Crystal & Symmetry & Functional & Conventional cell volume (Z = 1) [Å³] & Volume per atom [Å³] \\
\hline
ScZr₂P₃ & P3̄m1, trigonal & r2SCAN & 111.4 & 18.57 \\